Computed values

r2SCAN meta-GGA gives Ag6ScF12 (R-3) a d ln M/d ln V of 0.23 and a bulk modulus of 61.4 GPa.
r2SCAN meta-GGA gives NbRuMo<sub>2</sub> (Imm2) a crystal density of 10.21 g/cm3, a mean NN distance of 2.681 Å, a lattice parameter a of 3.144 Å, a b-axis length of 4.517 Å, a c lattice constant of 8.837 Å and a mean distance d<sub>avg</sub> of the 8 nearest atoms from the Ru site of 2.751 Å.